DFT results

[r2SCAN+rVV10] GdSb2 (gadolinium antimonide) (space group Cmce): total magnetic moment = 0.00 μB/formula unit
[r2SCAN] ScBN2 (space group I-42d): magnetic moment = 0.00 μB per formula unit
[r2SCAN] Ti-Pd compound Ti5Pd (space group Cmmm): total magnetic moment per formula unit = 0.00 μB
[r2SCANh] Sr16PbY7Bi8O48 (space group P-1) (remark: the magnetic order is undecided): total spin moment per formula unit = 1.00 μB
[GAM] SrVF6 (space group R-3m) (remark: another spin order may be lower): total magnetic moment per formula unit = 1.00 μB
[rVV10] VSnTe4 (vanadium tin telluride) (space group P2/m): net magnetic moment = 0.00 μB/formula unit
[r2SCAN+rVV10] Pb3Se4 (lead selenide) (space group P2_1): total magnetic moment per formula unit = 0.00 μ_B
[HSE06] Mn-Re-Au-Ga compound MnReAu2Ga4 (space group C2/m) (remark: another spin order may be lower): net moment = 3.93 μB/formula unit
[r2SCAN+U+rVV10] K3Mo2Cl9 (space group P63/m): total spin moment = 0.00 μB/formula unit
[PBEsol] Fe2Pt2MnNi2 (space group C2/m) (remark: another spin order may be lower): total magnetization = 10.56 μB per formula unit
[r2SCAN] CoAg2SnTe4 (cobalt silver tin telluride) (space group I-42m) (remark: not the ground state): total spin moment = 2.91 μB per formula unit
[PBE] CuCdF4 (copper cadmium fluoride) (space group I4/mcm): total magnetic moment = 0.00 μB/formula unit